1. rock-salt NaF (space group Fm-3m): GGA-PBEsol shear modulus (Hill average) 31.49 GPa, Young's modulus (Hill average) 77.74 GPa, elastic constant C11 102.8 GPa, elastic constant C12 21.77 GPa, elastic constant C44 26.59 GPa [experiment: shear modulus = 30.7 GPa, Young's modulus = 76 GPa, C11 = 96 GPa (single crystal, 298 K, adiabatic), C12 = 24 GPa (single crystal, 298 K, adiabatic), C44 = 28.22 GPa (NaCl type, single crystal, 300 K, adiabatic)]
2. rhombohedral Hf7Al6 (space group R-3m): r²SCAN density 9.54 g/cm³, energy above competing phases 49 meV/atom, cohesive energy 5.49 eV/atom, states at Fermi level 0.43 per eV per atom
3. HfSeTe, nanosheet, both in-plane lattice constants changed by +0.75%: RPBE ionization potential 4.80 eV
4. cubic Cs2TlAgCl6 (space group Fm-3m): r²SCAN net moment 0.00 μB per atom
5. Ge3Si3N8 (space group Pm), +1% uniaxial strain along [100]: HSE06@PBE calculated band gap 4.55 eV
6. orthorhombic MgTiNb2N4 (space group Pnnm): r²SCAN density 6.48 g/cm³, cohesive energy 6.35 eV/atom, states at Fermi level 0.032 per eV per atom
7. monoclinic Li2MnOF3 (space group C2/m): r²SCAN+U density 3.29 g/cm³, energy above competing phases 46 meV/atom
8. rhombohedral Ba2BiScO6 (space group R-3): GGA-PBE density 6.86 g/cm³, energy above competing phases -69 meV/atom, cohesive energy 5.32 eV/atom